At the r²SCAN level, Tb2Mg intermetallic (I4/mmm) shows a Tb–Mg nearest-neighbor distance of 3.32 angstrom. According to r2SCAN with HSE06 band edges, N on O's site in SrO2 (C2/c) has a zero-phonon line (ZPL) for hole capture at q = -1 of 3.11 eV, a reorganization energy for hole capture by the q = -1 defect of 1.41 eV, a ⟨ħω⟩ (h⁺ capture, initial q = -1) of 73 meV, a lower bound to the Huang-Rhys S factor for hole capture at a centre in charge state -1 of 19.3, a ΔE_b (classical, nonradiative hole capture, q = -1) of 0.51 eV and a peak emission energy E_em for hole capture at charge -1 (if radiative) of 1.70 eV. According to r2SCAN with HSE06 band edges, a H interstitial (H_i) in AgGaGeS4 (silver gallium germanium sulfide) (I-4) (growth conditions giving the lowest defect formation energy) has a defect formation energy at the valence band maximum (q = +1) of -0.16 eV, a defect formation energy at the valence band maximum (q = 0) of 1.97 eV and a defect formation energy at the valence band maximum (q = -1) of 3.63 eV. According to r2SCAN with HSE06 band edges, ScH2 on a diamond (100) substrate (remark: this method failed its lab check) has a barrier height Φ_Bn of 3.97 eV and a barrier height Φ_Bp of 1.32 eV.